Simulation summary

When AlBa4GaIn2O10 (Imm2) is calculated with HSE (remark: doubtful: it includes the strain energy of another functional's geometry), the energy of mixing from Ba2InGaO5 and Ba2InAlO5 in the Ima2 structure is -0.405 meV/atom.